HSE06 hybrid DFT predicts that chromium niobate (Imma) has a volume of the unit cell of 254.4 Å³ and a number of atoms in the cell of 24.
r2SCAN meta-GGA predicts that Ba$_2$MoSnAs$_4$ (P2$_1$/c) has a volume of the unit cell of 1893 Å³, a number of atoms in the cell of 64 and a volume per atom of 29.58 Å³.
r2SCAN meta-GGA predicts that TiRu$_2$Ni$_3$Al$_4$ (P4mm) has a volume of the unit cell of 127.3 Å³, a number of formula units Z of 1 and a volume per atom of 12.73 Å³.
TM gives B$_4$NP$_2$As (Pmm2) a volume of the unit cell of 83.90 Å³ and a number of formula units Z of 1.
SOGGA gives SrCaCdAsP (Cmc21) a volume of the unit cell of 493.1 Å³ and a number of formula units Z of 4.
r2SCAN meta-GGA gives YAg$_4$Al (F$\bar{4}$3m) a volume of the unit cell of 465.0 Å³ and a number of formula units Z of 4.
r²SCAN+D3(BJ)-ATM gives Ga$_4$Te$_3$Se$_3$ (P1) a volume of the unit cell of 283.0 Å³ and a number of formula units Z of 1.
DFT-LDA gives CdZnSe$_2$ (Pmc2$_1$) a volume of the unit cell (8 atoms) of 199.5 Å³.
r²SCAN+rVV10 gives lautite (CuAsS) (Pnma) a volume of the unit cell of 228.0 Å³ and a number of formula units Z of 4.
SevenNet-l3i5 (machine-learned potential) predicts that LiSrZrNbO$_6$ (F$\bar{4}$3m) has a volume of the unit cell (Z = 4) of 550.4 Å³.
r2SCAN meta-GGA gives Ta$_3$V$_3$C (Fd$\bar{3}$m) a volume of the unit cell of 1595 Å³ and a number of atoms in the cell of 112.
PET-OMat-S (machine-learned potential) predicts that InGaNAs (R3m) has a volume of the unit cell (hexagonal axes, 24 atoms) of 474.5 Å³.
r²SCAN+U+rVV10 gives CoInF$_7$ (C2/c) a volume of the unit cell (36 atoms) of 479.5 Å³ and a volume per atom of 13.32 Å³.
r2SCAN meta-GGA gives YMn9Si2 (#141) a volume of the unit cell (Z = 4) of 719.5 Å³.
PET-OMAD-S (machine-learned potential) predicts that YAu$_2$Ge$_2$ (I4/mmm) has a volume of the unit cell of 193.7 Å³ and a number of formula units Z of 2.
r²SCAN+rVV10 predicts that La$_2$CoTiS$_5$ (P4mm) has a volume of the unit cell (Z = 1) of 195.8 Å³ and a volume per atom of 21.76 Å³.